DFT results

formula	space group	case	theory	result
Zr$_2$CoNi$_6$	C2/m	double counting: fixed, kelvin: 600	r2SCAN+DMFT at 600 K with a fixed double counting, paramagnetic	paramagnet's gap by DMFT 0.0 eV; mass enhancement by DMFT 1.39
VCo$_2$Ni	R$\bar{3}$m	-	PBEsol+DMFT at 600 K with a fixed double counting, paramagnetic	paramagnet's gap by DMFT 0.0 eV; mass enhancement by DMFT 1.57; electronic heat capacity coefficient γ by DMFT, per formula unit 15.6 mJ/(mol K²); largest instantaneous local moment along one axis by DMFT 1.88 μB; paramagnet's largest lasting local moment along one axis by DMFT 0.20 μB
Nb3Fe3C	Fd-3m	double counting: fixed, bands: pbesol, kelvin: 600	PBEsol+DMFT at 600 K with a fixed double counting, paramagnetic	paramagnet's gap by DMFT 0.0 eV; mass enhancement by DMFT 1.42; electronic heat capacity coefficient γ by DMFT, per formula unit 23.6 mJ/(mol K²); paramagnet's largest lasting local moment along one axis by DMFT 0.42 μB; largest instantaneous local moment along one axis by DMFT 1.86 μB
Fe5Ga2Si	C2/m	double counting: fixed, bands: pbesol, kelvin: 600	PBEsol+DMFT at 600 K with a fixed double counting, paramagnetic	paramagnet's gap by DMFT 0.0 eV; paramagnet's largest lasting local moment along one axis by DMFT 2.18 μB; largest instantaneous local moment along one axis by DMFT 2.53 μB
Mn$_2$ZnC	P6$_3$/mmc	double counting: fixed, bands: pbesol, kelvin: 600	PBEsol+DMFT at 600 K with a fixed double counting, paramagnetic	paramagnet's gap by DMFT 0.0 eV; mass enhancement by DMFT 4.73; electronic heat capacity coefficient γ by DMFT, per formula unit 81.7 mJ/(mol K²); lasting local moment by DMFT 1.81 μB; instantaneous local moment by DMFT 2.55 μB
double perovskite Ba2MnMoO6	Fm-3m	double counting: following, kelvin: 600	PBEsol+DMFT at 600 K, paramagnetic	paramagnet's gap by DMFT 1.5 eV; paramagnet's largest lasting local moment along one axis by DMFT 4.78 μB; largest instantaneous local moment along one axis by DMFT 4.81 μB
Mo$_3$Mn$_2$C	I4/mmm	-	r2SCAN+DMFT at 600 K with a fixed double counting, paramagnetic	paramagnet's gap by DMFT 0.0 eV; instantaneous local moment by DMFT 2.55 μB; lasting local moment by DMFT 1.61 μB
Y$_3$Co$_{13}$Al$_2$	Cmmm	u: 6.9, double counting: fixed, bands: r2scan, kelvin: 600	r2SCAN+DMFT at 600 K with U = 6.9 eV and a fixed double counting, paramagnetic	paramagnet's gap by DMFT 0.0 eV; paramagnet's largest lasting local moment along one axis by DMFT 0.75 μB; largest instantaneous local moment along one axis by DMFT 1.55 μB
Hf$_7$Fe$_6$Ge$_6$H$_8$	I4/mmm	double counting: fixed, bands: r2scan, kelvin: 600	r2SCAN+DMFT at 600 K with a fixed double counting, paramagnetic	paramagnet's gap by DMFT 0.0 eV; paramagnet's largest lasting local moment along one axis by DMFT 1.58 μB; largest instantaneous local moment along one axis by DMFT 2.21 μB
Mn$_2$BiSb	Pnma	double counting: fixed, kelvin: 600	r2SCAN+DMFT at 600 K with a fixed double counting, paramagnetic	paramagnet's gap by DMFT 0.0 eV; paramagnet's largest lasting local moment along one axis by DMFT 3.49 μB; largest instantaneous local moment along one axis by DMFT 3.66 μB
ZrTaN3	Ibca	double counting: following, bands: pbesol, kelvin: 600	PBEsol+DMFT at 600 K, paramagnetic	paramagnet's gap by DMFT 1.8 eV; lasting local moment by DMFT 0.06 μB; instantaneous local moment by DMFT 1.427 μB
Nb$_6$Mn$_6$ZnGaSi$_4$	P3	-	r2SCAN+DMFT at 600 K with a fixed double counting, paramagnetic	paramagnet's gap by DMFT 0.0 eV; largest instantaneous local moment along one axis by DMFT 2.27 μB; paramagnet's largest lasting local moment along one axis by DMFT 1.04 μB